DFT results

PET-OMat-S (machine-learned potential) gives Mg2ZrAg (I4/mmm) an elastic tensor component C44 of 43.01 GPa, an isotropic Poisson ratio (VRH) of 0.324, a polycrystalline P-wave velocity of 4.551 km s⁻¹, a polycrystalline shear wave velocity of 2.324 km s⁻¹ and a θ_D from elastic constants of 282.9 K.

PET-OMat-S (machine-learned potential) gives HfZr5In4 (P4/mmm) an elastic tensor component C44 of 71.10 GPa, an isotropic Poisson ratio (VRH) of 0.296, a polycrystalline P-wave velocity of 4.272 km s⁻¹, a polycrystalline shear wave velocity of 2.300 km s⁻¹ and a θ_D from elastic constants of 271.0 K.